Calculated properties

At the DFT-r2SCAN level, cubic Y$_4$MgPt (space group F-43m, #216) shows a hull distance of 0.0 meV atom⁻¹, an atomization energy per atom of 4.53 eV atom⁻¹, a density of states at the Fermi energy of 0.96 per eV per atom, a band value of the electronic specific heat coefficient of 13.62 mJ/(mol K²), a D$_{calc}$ of 5.73 g/cm3 and a formation energy with SOC of -0.551 eV atom⁻¹. According to PBEsol+DMFT, Nb2CoAl3 (space group Cmmm) has an electronic specific heat coefficient of 18.654 mJ/(mol K²). At the DFT-r2SCAN level, CaB2C2 (space group I4/mcm) shows a phonon entropy S$_{ph}$(50 K) of 1.0 J/(mol K), a phonon entropy S$_{ph}$(100 K) of 9.0 J/(mol K), a phonon entropy S$_{ph}$(200 K) of 32.5 J/(mol K), a phonon entropy S$_{ph}$(298 K) of 55.5 J/(mol K), a phonon entropy S$_{ph}$(600 K) of 115.0 J/(mol K) and a phonon entropy S$_{ph}$(1000 K) of 170.5 J/(mol K). At the r2SCAN, harmonic, at constant volume level, Cu3InO6 (space group R-3) shows a C$_V$(298 K) from r2SCAN harmonic phonons of 190 J/(mol K).